{"compound": "FeCo5Pd2", "space_group": "P3m1", "method": "DFT (PBEsol)", "remark": "another spin order may be lower", "magnetic moment per formula unit [μB]": 11.38}
{"compound": "ZrN", "space_group": "P63/mmc", "method": "r2SCAN meta-GGA", "magnetic moment [μB per formula unit]": 0.00}
{"compound": "Ti2CN", "space_group": "R-3m", "method": "r2SCAN meta-GGA", "net moment per formula unit [μB]": 0.00}
{"compound": "Sr3Cu2O4", "space_group": "P4/mmm", "method": "r2SCAN meta-GGA", "total magnetic moment [μB/formula unit]": 0.00}
{"compound": "UFeAs2", "space_group": "P4/nmm", "method": "DFT-LDA", "total spin moment [μB per formula unit]": 0.00}
{"compound": "CsZr6Te2", "space_group": "I4/mmm", "method": "r2SCAN+rVV10", "net moment per formula unit [μB]": 0.00}
{"compound": "Cr2Ru3Rh3Hg4", "space_group": "Pmmm", "method": "SCAN+rVV10", "remark": "doubtful; another spin order may be lower", "magnetic moment per formula unit [μB]": 5.31}
{"compound": "MnAl2HfO6", "space_group": "R3", "method": "DFT (PBEsol)", "remark": "not the ground state", "net magnetic moment [μB/formula unit]": 5.0}
{"compound": "Cs2CuMnI5Cl", "space_group": "Fmm2", "method": "r2SCAN meta-GGA", "remark": "another spin order may be lower", "total spin moment per formula unit [μB]": 4.0}
{"compound": "Fe2InTaO6", "space_group": "R3", "method": "DFT (PBEsol)", "magnetic moment [μB per formula unit]": 0.07}
{"compound": "Th2TcFe", "space_group": "Amm2", "method": "r2SCAN meta-GGA", "magnetic moment per formula unit [μB]": 0.00}
{"compound": "Ca2Fe2P2CN", "space_group": "Imma", "method": "r2SCAN+rVV10", "remark": "another spin order may be lower", "net moment [μB/formula unit]": 2.85}
{"compound": "NpSn3", "space_group": "Pm-3m", "method": "optPBE-vdW", "net magnetic moment [μB per formula unit]": 0.00}
{"compound": "La4NiTl12", "space_group": "Im-3m", "method": "r2SCAN meta-GGA", "total spin moment per formula unit [μB]": 0.00}
{"compound": "Ag5Au5Zn2", "space_group": "C2/m", "method": "r2SCAN meta-GGA", "magnetic moment [μB/formula unit]": 0.00}
{"compound": "NaMn3O6", "space_group": "C2/m", "method": "HISS", "magnetic moment [μB per formula unit]": 8.0}
{"compound": "CsNa3P4O12·4H2O", "space_group": "Imm2", "method": "r2SCAN+rVV10", "net magnetisation per formula unit [μB]": 0.00}
{"compound": "TaV2Al3B3", "space_group": "Cmcm", "method": "DFT (PBE)", "net moment [μB/formula unit]": 0.00}
{"compound": "V5Pd", "space_group": "C2/m", "method": "DFT (PBE)", "net magnetic moment [μB/formula unit]": 0.00}
{"compound": "Rh2Co2Hg2AlGa", "space_group": "P-4m2", "method": "r2SCAN meta-GGA", "remark": "another spin order may be lower", "magnetic moment [μB/formula unit]": 2.90}
{"compound": "GdNaS2", "space_group": "R-3m", "method": "PBEsol+U+SOC", "remark": "other calculations of this phase find no net moment", "magnetic moment per formula unit [μB]": 6.95}
{"compound": "MnGeTeO6", "space_group": "P321", "method": "r2SCAN+U+rVV10", "total magnetic moment [μB per formula unit]": 0.00}
{"compound": "CuMgS2", "space_group": "P-6m2", "method": "DFT-LDA", "magnetic moment [μB per formula unit]": 0.00}
{"compound": "Li4Pt5O12", "space_group": "P-1", "method": "r2SCAN meta-GGA", "total spin moment per formula unit [μB]": 0.00}
{"compound": "FeIrPdGa", "space_group": "F-43m", "method": "TM", "remark": "doubtful; another spin order may be lower", "net magnetic moment [μB per formula unit]": 3.48}
{"compound": "PtIrO4", "space_group": "Fdd2", "method": "DFT (PBEsol)", "net moment [μB/formula unit]": 0.00}
{"compound": "Li2Zn6Al15TaO32", "space_group": "R-3m", "method": "r2SCAN meta-GGA", "magnetic moment [μB/formula unit]": 0.00}
{"compound": "EuPd2Pt2Ag", "space_group": "Imm2", "method": "HSEsol", "remark": "another spin order may be lower", "magnetic moment [μB/formula unit]": 6.84}
{"compound": "HgSc2Hf2N3", "space_group": "P6_3/mmc", "method": "DFT-LDA", "net magnetic moment [μB/formula unit]": 0.00}
{"compound": "orthorhombic GdScO3", "method": "r2SCAN+D3", "remark": "in its own antiferromagnetic order", "total magnetic moment [μB per formula unit]": 0.00}
{"compound": "Rh2CoAl", "space_group": "Fm-3m", "method": "rMS-RPBEl", "total spin moment [μB/formula unit]": 2.41}
{"compound": "Ruddlesden-Popper Ba2RuO4", "method": "r2SCAN meta-GGA", "remark": "the magnetic order is undecided", "total magnetic moment [μB/formula unit]": 2.06}